Simulation summary

At the r²SCAN+rVV10 level, a randomly mixed alloy of MoxHf1−xSe2 (x = 0.75) (R3m) shows a ΔEf of -0.84 eV per atom.

According to r²SCAN+U, Li4Fe3Nb2V3O16 (P1) has a ΔEf of -2.40 eV per atom.

According to r2SCAN, rhombohedral boron subphosphide (R-3m) has a ΔEf of -0.33 eV per atom. In experiments on it, the formation enthalpy is -129.7 kJ/mol (298 K, from white phosphorus; uncertainty up to 25 kcal/mol; assumed Debye temperature used, vapour equilibrium).

At the PET-OMAD-S (machine-learned potential) level, TiTaGe (Pmmn) shows a ΔEf of -0.50 eV per atom.

According to r2SCAN, SrCa3F8 (Pm-3m) has a ΔEf of -4.23 eV per atom.

According to MS2, Sr3OS2 (P-3m1) (remark: doubtful: it includes the strain energy of another functional's geometry) has a ΔEf of -2.39 eV per atom.

According to r²SCAN+rVV10, rhombohedral Mn3Fe2Co2 (R3m) (remark: doubtful: it includes the strain energy of another functional's geometry) has a ΔEf of 0.49 eV per atom.

According to r2SCAN, As2Se5 (Fdd2) has a ΔEf of -0.07 eV per atom.